compound, symmetry, case, functional, remark, Sommerfeld coefficient [mJ/(mol K²)], lab value
Ru3Pt, Imm2, -, PBEsol+DMFT, -, 12.116, -
orthorhombic MoCo7, #47, -, PBEsol+DMFT, -, 91.28, -
MoPt2-type VNi2, -, -, PBEsol+DMFT, -, 8.529, -
tetragonal Ti2Ta2N3, #139, -, PBEsol+DMFT, -, 9.338, -
orthorhombic VTaP2, #44, -, PBEsol+DMFT, -, 1.380, -
NbTaS2Se2, C2/m, -, PBEsol+DMFT, -, 8.808, -
cubic WRu, #221, -, PBEsol+DMFT, -, 15.384, -
Heusler TiCo2Al, -, "(001) biaxial strain, ε = +1.2%", PBEsol+DMFT, -, 18.532, -
tetragonal Pd2B, #140, -, PBEsol+DMFT, -, 2.625, -
trigonal MoSi4C5, #156, -, PBEsol+DMFT, -, 3.60, -
rhombohedral Co2NiAl5, #166, pressure: 1.5 GPa, PBEsol+DMFT, -, 51.728, -
tetragonal AgCo2AlTe4, #121, -, PBEsol+DMFT, not the ground state, 43.816, -
monoclinic CrP2, #12, "(100) surface plane, 14.1 Å thick", PBEsol+DMFT, -, 3.120, -
rhombohedral LaRuCo2, #160, -, PBEsol+DMFT, -, 35.240, -
LaMnCoP2, I-4m2, -, PBEsol+DMFT, -, 8.840, -
Pt2MoS4Se2, P-6m2, -, PBEsol+DMFT, -, 8.217, -
tetragonal RuB, #109, -, PBEsol+DMFT, -, 3.414, -
A15 Mo3Ir, -, -, PBEsol+DMFT, -, 13.320, -
cubic Hf3ZrTi4Mn4Ru4, #215, -, PBEsol+DMFT, -, 49.94, -
FeCoAl2, Fm-3m, "(110) surface, 6.0 Å film", PBEsol+DMFT, -, 38.964, -
Ti2FeCo2, Immm, -, PBEsol+DMFT, -, 36.400, -
rhombohedral Pd3Tl2Se2, #166, -, PBEsol+DMFT, -, 8.785, -
orthorhombic CoB, #62, "(010) biaxial strain, ε = +1.5%", PBEsol+DMFT, -, 0.948, unstrained CoB (Pnma): Sommerfeld coefficient 0.66 mJ/(mol K²)
monoclinic LaRh, #11, -, PBEsol+DMFT, -, 1.614, -
orthorhombic MoRu, #51, -, PBEsol+DMFT, -, 6.622, -
V3As2, P4/m, -, PBEsol+DMFT, -, 22.580, -
cubic Co2AgS4, #227, pressure: 2.5 GPa, PBEsol+DMFT, -, 11.060, -
rhombohedral W3VC2N2, #166, -, PBEsol+DMFT, -, 18.200, -
hexagonal Sr2Co6Al3Ga, #187, -, PBEsol+DMFT, -, 145.2, -
tetragonal TaPd2Zn, #123, "(110) surface plane, 4.0 Å thick", PBEsol+DMFT, -, 9.216, -
tetragonal NbCo2Al3, #123, -, PBEsol+DMFT, -, 10.860, -
monoclinic ZrTi2WC4, #12, -, PBEsol+DMFT, -, 5.920, -